DFT results

Compound  Space group  Theory  Result
tetragonal Mo1 O6 Y2  #113  r2SCAN+rVV10  volume of the conventional unit cell 232.6 Å³; number of formula units Z 2
orthorhombic Al2 Mo1 Ti3  #65  DFT (PBEsol)  volume of the conventional unit cell (24 atoms) 375.4 Å³; volume per atom 15.64 Å³
trigonal Br1 H2 N3 Sr6  #164  DFT (r2SCAN)  volume of the conventional unit cell (12 atoms) 256.3 Å³
tetragonal Cs2 Ga3  #139  DFT (r2SCAN)  volume of the conventional unit cell 639.1 Å³; number of formula units Z 4; volume per atom 31.95 Å³
Heusler Pd2ZrAl  Fm-3m  DFT (r2SCAN)  volume of the conventional unit cell 265.0 Å³; number of formula units Z 4
tetragonal Ir2 Sc3 Zn1  #123  DFT (PBEsol)  volume of the conventional unit cell 100.6 Å³; number of atoms in the cell 6; volume per atom 16.76 Å³
pyrite-type germania  -  HISS+SOC  volume of the conventional unit cell 100.4 Å³; number of atoms in the cell 12
trigonal As1 Ga2 Sb1  #156  DFT (PBEsol)  volume of the conventional unit cell (4 atoms) 102.5 Å³
rhombohedral Ba2 La1 O6 Sb1  #148  DFT (r2SCAN)  volume of the conventional unit cell (hexagonal axes) 484.9 Å³; number of atoms in the cell 30
Ba2ZnV2O8  P21/c  r2SCAN0  volume of the conventional unit cell 782.1 Å³; number of formula units Z 4
GeSi7C8  P3m1  DFT (PBE)  volume of the conventional unit cell 171.2 Å³; number of atoms in the cell 16; volume per atom 10.70 Å³
cubic Ag1 Li4 Y1  #216  HISS  volume of the conventional unit cell 463.6 Å³; number of atoms in the cell 24